Computed values

Crystal	Space group	Case	Functional	Remark	Result	lab value
Ba2ZnBiSb	Cmc21, No. 36	-	r2SCAN + SOC	The undoped crystal's own electrons and holes change the coefficient by 10 μV/K or more up to 10¹⁸ per cm³ at 300 K, up to 10¹⁹ at 600 K and up to 10¹⁹ at 900 K, and the second set's often at heavier doping and lower temperature too. Those values, of which some even have their sign reversed, hang on the gap, and on giving electrons and holes the same relaxation time. r2SCAN usually makes a gap too narrow. HSE06 gives these bands a gap of 0.25 eV	300 K conductivity-to-relaxation-time ratio (undoped) 0.043 ×10¹⁸ per Ω m s; 600 K conductivity-to-relaxation-time ratio (undoped) 0.41 ×10¹⁸ per Ω m s; 900 K conductivity-to-relaxation-time ratio (undoped) 1.2 ×10¹⁸ per Ω m s	-
K2PdICl3	Amm2	-	HSE06 hybrid DFT	-	calculated direct band gap 1.81 eV; calculated band gap including spin-orbit coupling 1.71 eV; calculated smallest direct gap including spin–orbit coupling (SOC) 1.77 eV	-
C14H14IMnO6	P21, No. 4	-	r2SCAN+rVV10	-	ΔEf -0.31 eV per atom	-
LaOs2Si2	I4/mmm, No. 139	(001) surface	PET-MAD, on structures that it relaxed and DFT didn't	on (001), O next to La, H to La and Si	dissociation barrier of adsorbed H2O (MLIP, on MLIP-relaxed structures) 0.29 eV; energy of the H2O dissociation transition state, optimised and evaluated with a machine-learned interatomic potential -0.45 eV; MLIP energy of adjacent coadsorbed H2O fragments (MLIP-relaxed structures) -1.75 eV	-
LaN2	P-1, No. 2	-	HSE06 hybrid DFT	-	ΔEf -0.81 eV per atom	-
Ba2SrFe2O6	I4/mmm, No. 139	at 600 kelvin	r2SCAN+U	-	lattice contribution to the thermal conductivity 2.8 W m⁻¹ K⁻¹; monoisotopic lattice thermal conductivity 2.8 W m⁻¹ K⁻¹; phonon thermal conductivity for a grain size of 100 nm 2.3 W m⁻¹ K⁻¹; lattice thermal diffusivity 1.1 mm²/s; CV/V 2.66 MJ/(m³ K); anharmonic phonon line width in % of frequency (heat-capacity-weighted average) 5.8	-
BaPt(PO4)2	C2/m	(110) surface, ending in O over P, O and 2 O	r2SCAN meta-GGA	-	surface energy γ 1.40 J m-2	-
alpha-CuInSe2	-	-	HSE06+D3	-	cell length a 5.735 Å; c 11.556 Å	a = 5.785, c = 11.57 Å (chalcopyrite, 298 K)
MgZr3Ni8	R3m, No. 160	-	r2SCAN meta-GGA	-	D_calc 7.90 g/cm3; formation energy ΔEcp relative to the most competing phases 16 meV per atom; cohesive energy Ec 5.05 eV per atom; electronic density of states at the Fermi level N(EF) 0.67 per eV per atom	-
Cs2Ac2ZrSe6	C2/m	Ac vacancy, in the growth that favours it most	r2SCAN+rVV10 with HSE06 band edges	further charges may be stable	ΔHf (EF = E_VBM + Eg/2) 2.15 eV	-
ZrRhGa2	Cmcm, No. 63	-	r2SCAN meta-GGA	-	unscreened plasma energy of the conduction electrons 4.18 eV; lowest principal unscreened plasma frequency 3.19 eV; energy of the lowest plasmon mode 16.96 eV; solar absorptance of an opaque sample 45 %; visible light transmission (VLT) through a 10 nm film 27 %; width of the hyperbolic frequency range 0.00 eV	-
K3Sc3TiS8	R-3m, No. 166	-	r2SCAN meta-GGA	-	calculated direct band gap 1.29 eV	-
Si2N2O	Cmc21, No. 36	Al–H defect pair (Al_Si–H_i)	PBE0	-	binding energy Eb (Al_Si⁰ + H_i⁺¹ -> (Al_Si–H_i)⁺¹, positive means attraction) 0.49 eV; binding energy Eb (Al_Si⁻¹ + H_i⁺¹ -> (Al_Si–H_i)⁰, positive means attraction) 1.24 eV; binding energy Eb (Al_Si⁻¹ + H_i⁻¹ -> (Al_Si–H_i)⁻², positive means attraction) -0.63 eV	-
Pt3Cd2	P-3m1	-	DFT-LDA	-	ΔEf -0.15 eV per atom	-
Cu4GeSb3	Pm-3m, No. 221	-	r2SCAN meta-GGA	-	ΔEf 0.25 eV per atom	-
LaCu6Ge2	P4/mmm	-	r2SCAN meta-GGA	-	modulus of elasticity in shear 51.4 GPa; Young's modulus 134 GPa; Poisson ratio 0.30; D_calc 8.05 g/cm3; bulk modulus 113 GPa; universal anisotropy index A^U 0.76	-